Simulation summary

CaSn2N2 (space group P-3m1) by r²SCAN+rVV10 → volume of the unit cell (5 atoms) 88.60 Å³, volume per atom 17.72 Å³
hexagonal SrPt2Hg3 (space group P6/mmm) by hybrid DFT (HSE06) → volume of the unit cell (6 atoms) 136.0 Å³